[r²SCAN+rVV10 shifted to the HSE06 gap] Rb3LiPu2S6 (rubidium lithium plutonium sulfide) (space group C2/m, monoclinic): calculated absorption onset energy minus bandgap = 0.20 eV, threshold energy for direct absorption of 10 per micrometer = 2.14 eV, α_direct at λ = 589 nm = 7.8 per μm, ideal solar conversion efficiency of a 0.5 micron thick PV cell without phonon-assisted absorption = 23.1 %
[r2SCAN] Sr2CaPd6Pt3 (space group R-3m): resistivity–mean free path product along the worst axis = 24.3 ×10⁻¹⁶ Ω m²
[r²SCAN+U] K2FeAlO4 (potassium iron aluminum oxide) (space group Pca21, orthorhombic): cell volume per atom = 15.0 Å³ per atom
[r2SCAN] MgScCrS4 (magnesium scandium chromium sulfide) (space group Imma, orthorhombic): Mg–S nearest-neighbor distance = 2.41 Å, Cr–S nearest-neighbor distance = 2.44 Å, Sc–S nearest-neighbor distance = 2.55 Å
[r²SCAN+rVV10 with HSE06 band edges] C9H10N4S2 (space group P-1, triclinic), O atom occupying a N lattice site, site 2i at 0.39 0.29 0.87, in equilibrium with the phases into which the crystal would decompose (remark: further charges may be stable): defect formation energy at mid-gap = 2.89 eV
[r2SCAN] Hf-Mn-Pt compound HfMn3Pt12 (space group P4/mmm, tetragonal): asymmetry parameter η of the Hf EFG tensor = 0.00
[HISS] In4Al2AsSb5 (space group P3m1, trigonal): cell volume per atom = 31.4 Å³ per atom
[r2SCAN] YOS (space group Cmce), at 600 K: phonon frequency below which 50% of the heat is carried = 98 cm⁻¹, phonon frequency below which 90% of the heat is carried = 394 cm⁻¹
[r²SCAN+rVV10] Ra2CuO2Cl (space group R-3m, rhombohedral): hole effective mass m_h* in the (001) plane = 7.1 m0
[r2SCAN] Y-Ni-Ga compound Y2Ni2Ga (space group Immm, orthorhombic): electronic DOS at the Fermi energy = 0.57 per eV per atom
[MACE-MPA-0 (machine-learned potential)] Ga2Al2P3Sb (space group R3m, rhombohedral): single-crystal elastic constant C44 = 32.35 GPa, Poisson's ratio (Voigt–Reuss–Hill average) = 0.297, empirically predicted hardness H_V = 5.256 GPa, longitudinal wave velocity of the polycrystalline aggregate = 5.694 km s⁻¹, shear sound speed (polycrystalline) = 3.060 km s⁻¹, Debye temperature derived from elastic moduli = 358.8 K
[PBEsol] LaPdGaN (lanthanum palladium gallium nitride) (space group P4/nmm, tetragonal): heat of formation = -1.00 eV per atom